orthorhombic CuAu₂Zn₃ (Cmmm, no. 65) by r²SCAN => electric field gradient (EFG) V_zz at copper nuclei 1.61 ×10²¹ V/m², EFG asymmetry parameter η at the Cu site 0.12, magnitude of e²qQ/h at the Cu site 8.57 MHz, highest NQR transition frequency for Cu 4.30 MHz
Cd4SSe3 (R3m), +2% biaxial strain in the (0001) plane by TASK => theoretical energy band gap 1.96 eV
LiSrScBr6 (P-31c) by r2SCAN+rVV10 => E above hull 32 meV/atom, cohesive energy E_c 3.89 eV per atom, crystal density 3.84 g/cm³
triclinic Fe(SeO₄)F (P1̄, no. 2) by r2SCAN+U => C44 42.1 GPa, C55 47.0 GPa, C66 16.0 GPa, C14 0.5 GPa, C15 -13.0 GPa, C16 -17.2 GPa
monoclinic AgP₂ (101̄) (P2₁/c, no. 14), Ag-terminated, with P beneath, from the bulk band edges by r²SCAN => surface ionization potential 4.70 eV
monoclinic Cd₅ZnO₆ (C2/m, no. 12), neutral vacant zinc site (Va_Zn), Zn-rich growth conditions by r²SCAN => formation energy without structural relaxation 6.46 eV, change in net magnetisation 0.0 μ_B
rhombohedral Sr₆CaSn(BO₃)₆ (R3̄, no. 148), valence-band holes by HSE06 + spin-orbit coupling (remark: The holes are so heavy that they may hop rather than move in bands, which the calculation assumes) => highest power factor normalised by the relaxation time at room temperature 5.0 ×10¹⁰ W/(m K² s), highest power factor normalised by the relaxation time at 600 K 5.8 ×10¹⁰ W/(m K² s), highest power factor normalised by the relaxation time at 900 K 5.5 ×10¹⁰ W/(m K² s)
tetragonal La₂CdZnBi₂O₂ (P4̄m2, no. 115) by GGA-PBEsol => crystal density 8.417 g/cm³, average nearest-neighbor distance 2.645 Å, lattice parameter a 4.289 Å, c-axis lattice parameter 9.712 Å, average Bi-site bond length (4 nearest neighbors) 2.878 Å
tetragonal Y₂Hf₂O₅Se₂ (I4/mmm, no. 139) by r²SCAN => conduction-band Fröhlich electron–phonon coupling constant 1.97, electron polaron binding energy 115 meV, polaron mass for electrons 1.3 m0
FeAl₂O₄ spinel by r2SCAN with the gap of HSE06, with independent particles => optical constant k of the film at 365 nm 0.00, n (film, λ = 365 nm) 1.79
tetragonal NaMnAs (P4/nmm, no. 129), T/K = 300 by r²SCAN => median group velocity v_g of the heat carriers in the direction of maximum thermal conductivity 1.7 km/s, median lifetime of heat-carrying phonons along the direction of highest thermal conductivity 8.0 ps
orthorhombic Ca₂NiZn (Amm2, no. 38) by r²SCAN => unscreened plasma frequency 4.31 eV, root-mean-square Fermi velocity 5.55 ×10⁵ m/s, product of electrical resistivity ρ and carrier mean free path λ 15.5 ×10⁻¹⁶ Ω m², minimum plasma energy ħω_p 3.27 eV, maximum plasma frequency 5.48 eV, product of bulk resistivity and mean free path (ρ_0λ) along the optimal axis 10.3 ×10⁻¹⁶ Ω m²
trigonal CsGd(SeO₄)₂ (P3̄, no. 147) by r2SCAN shifted to the HSE06 gap => n_∞ 1.62, high-frequency dielectric constant 2.63, refractive index n (λ = 589 nm) 1.64, Δn (long-wavelength limit) 0.021, Δn at 589 nm 0.022, V-number 53
orthorhombic Pd₂InSn₂ (Pmmn, no. 59) by r²SCAN => σ_abs/V for a small spherical nanoparticle in water at λ = 400–700 nm 16 μm²/μm³, σ_abs/V for a small spherical nanoparticle in water at λ = 700–1350 nm 4.2 μm²/μm³
orthorhombic CaGeTe₂ (Imma, no. 74) by PET-OMAD-S (machine-learned potential) => bulk elastic modulus 45 GPa
orthorhombic NaTa₃O₈ (Ibam, no. 72), tungsten-for-tantalum substitution (W_Ta), 8j site at (0.24, 0.26, 0) by r2SCAN with HSE06 band edges => number of unpaired electrons per defect of charge +1 0.00, number of unpaired electrons per defect of charge 0 1, number of unpaired electrons per defect of charge -1 0.00
orthorhombic Y₃Au₂Ga₃ (Cmcm, no. 63) by r²SCAN => C44 51.1 GPa, C55 58.3 GPa, C66 51.7 GPa
BaSrPdGa (R3m) by PET-MAD-S 1.6 (machine-learned potential) => VRH shear modulus G 9.49 GPa, VRH Young's modulus 25.12 GPa, C11 49.29 GPa, C12 25.95 GPa, C13 11.21 GPa, C33 30.21 GPa
tetragonal TiCo₃Zn₂ (P4/mmm, no. 123) by r²SCAN => softest optical mode frequency at q = 0 (negative if unstable) 139.2 1/cm
Ca5Rh2Au (I4/mcm) by r²SCAN => unscreened plasma frequency 2.32 eV, root-mean-square Fermi velocity 3.20 ×10⁵ m/s, product of electrical resistivity ρ and carrier mean free path λ 31.7 ×10⁻¹⁶ Ω m², minimum plasma energy ħω_p 2.21 eV, maximum plasma frequency 2.37 eV, product of bulk resistivity and mean free path (ρ_0λ) along the optimal axis 31.4 ×10⁻¹⁶ Ω m²
orthorhombic MgHfZnGa (Pmmm, no. 47), under biaxial strain of +1.5% in the (010) plane by r²SCAN => volume 17.7 Å^3/atom
tetragonal NiPtNbO₆ (P4₂nm, no. 102) by r2SCAN+U => hydrostatic bulk modulus 197 GPa
orthorhombic WRh (Pmma, no. 51) by r²SCAN => C11 579 GPa, C12 181 GPa, C13 213 GPa, C22 597 GPa, C23 166 GPa, C33 530 GPa
La3CuO5 (C2/m) by r²SCAN => enthalpy of formation -3.13 eV per atom